We ran r2SCAN meta-GGA on BaSr2Zn2 in C2/c and found that its bulk modulus is 15 GPa.
We ran r2SCAN meta-GGA on Cu2SiS3 in Cmc21 and found that its volume is 17 Å³/atom.
We ran an index that was given by hand on strontium gallium tantalate in I4/m (gap: HSE06, wavelength: 193, period: 100, width: 30, height: 150) (remark: with an index that was given by hand) and found that its wire-grid extinction ratio at 193 nm is 38.4 dB, its wire-grid transmittance at 193 nm is 25 %, its film's refractive index n at 193 nm is 2.42 and its film's extinction coefficient k at 193 nm is 1.24.
We ran r2SCAN meta-GGA on Ir3Fe2 in R-3m and found that its largest atomic moment is 3.08 μB, its magnetisation is 0.00 T, its size of the spin polarisation at Fermi level is 0.00 % and its lead of parallel spins over the best other order is -61 meV per magnetic atom.
When BaScCuSe3 in P21/m is calculated with r2SCAN meta-GGA, the hole mass (harmonic mean over directions) is 0.733 m_e.
When Pu2BaCl8 in P-1 is calculated with r2SCAN+rVV10, the electron mass (at 16° from [111]) is 30 m_e.
We ran r2SCAN meta-GGA on niobium monoarsenide in P-6m2 and found that its interband ε2 (3 eV) is 20 and its interband ε2 (5 eV) is 13.
We ran optB86b-vdW on PdPt7 in Fm-3m (at 3 GPa) and found that its volume is 15 Å³/atom.
When AlGa2MnS6 in C2/c (at 600 K) is calculated with r2SCAN meta-GGA, the frequency below which heat is carried (50%) is 45 cm-1 and the frequency below which heat is carried (90%) is 90 cm-1.
We ran HSE06 hybrid DFT on a gold interstitial in polar orthorhombic hafnium(IV) oxide in Pca21 (remark: further charges may be stable) and found that its transition level above valence band (+1/-1) is 3.46 eV and its transition level below conduction band (+1/-1) is 2.63 eV.
We ran r2SCAN meta-GGA on Bi4CaO9 in P2/c and found that its electron Frohlich coupling is 2.65, its electron polaron binding is 129 meV, its electron polaron mass is 2.3 m_e, its hole Frohlich coupling is 3.55, its hole polaron binding is 175 meV and its hole polaron mass is 5.3 m_e.
We ran r2SCAN meta-GGA on Ga4Ru2NiLa in R-3m and found that its interband ε2 (3 eV) is 11 and its interband ε2 (5 eV) is 7.1.
When TaNi3 in Pmmn (-2% uniaxial strain along [100]) is calculated with r2SCAN meta-GGA, the density of states within about 0.2 eV of the Fermi level is 0.589 states/eV per atom, the energy relative to the unstrained cell is 4.926 meV/atom and the uniaxial stress, positive in tension is -6.413 GPa.
When MgCo2Ge in Fm-3m is calculated with r2SCAN meta-GGA, the mean Bader basin volume (Mg) is 4.7 Å³, the mean Bader basin volume (Co) is 14.1 Å³ and the mean Bader basin volume (Ge) is 15.8 Å³.
We ran r2SCAN meta-GGA on Ag7Pd5Ba in Imm2 and found that its permittivity at 633 nm (ε1) is -4.8 and its permittivity at 633 nm (ε2) is 13.
We ran HSE06 hybrid DFT on an oxygen-for-arsenic substitution in Ga27As26N in P1 (site 1a at 0.87 0.5 0.22) (remark: further charges may be stable) and found that its transition level above valence band (+1/-1) is 0.92 eV and its transition level below conduction band (+1/-1) is 0.15 eV.
When tetragonal AuCsCl3 perovskite is calculated with r2SCAN + spin-orbit coupling (remark: The undoped crystal's own electrons and holes change the coefficient by 10 μV/K or more up to 10¹⁸ per cm³ at 600 K and up to 10¹⁹ at 900 K, and the second set's often at heavier doping and lower temperature too. Those values, of which some even have their sign reversed, hang on the gap, and on giving electrons and holes the same relaxation time. r2SCAN usually makes a gap too narrow. HSE06 gives these bands a gap of 0.94 eV), the undoped conductivity over relaxation time (300 K) is 0.00031 ×10¹⁸ per Ω m s, the undoped conductivity over relaxation time (600 K) is 0.12 ×10¹⁸ per Ω m s and the undoped conductivity over relaxation time (900 K) is 1.0 ×10¹⁸ per Ω m s.
We ran r2SCAN+U on nickel(II) pyrovanadate in C2/m and found that its mean electron mass is 3.40 m_e.
When K2NaGaO3 in Cmme is calculated with r2SCAN meta-GGA, the bulk modulus is 63 GPa.
We ran r2SCAN meta-GGA on Mn2Sc5C7 in Cmmm (remark: metallic, and in good metals electrons carry most of the heat) and found that its bulk over shear modulus is 1.39, its longitudinal sound speed is 7.76 km/s, its transverse sound speed is 4.70 km/s, its mean sound speed is 5.20 km/s, its Debye temperature is 680 K and its minimum lattice thermal conductivity is 1.8 W/(m K).
When LaLiO2 in P21/c is calculated with r2SCAN meta-GGA, the mean Bader basin volume (Li) is 3.1 Å³, the mean Bader basin volume (La) is 18.3 Å³ and the mean Bader basin volume (O) is 15.5 Å³.
We ran r2SCAN+rVV10 on DyBa2TlS5 in Cmc21 (remark: 4f levels left out) and found that its theoretical least direct gap is 1.12 eV, its theoretical band gap with spin-orbit coupling is 1.09 eV and its theoretical least direct gap with spin-orbit coupling is 1.09 eV.
When Sb5Se(130) surface in Imm2 is calculated with r2SCAN+rVV10, the surface energy is 0.4 J/m2.
We ran r2SCAN meta-GGA on GaCoCu2 in P4/mmm and found that its states at the Fermi level per eV per atom of its element (Cu 3d) is 0.071, its states at the Fermi level per eV per atom of its element (Co 3d) is 0.26, its states at the Fermi level per eV per atom of its element (Ga 4s) is 0.041 and its states at the Fermi level per eV per atom of its element (Ga 4p) is 0.32.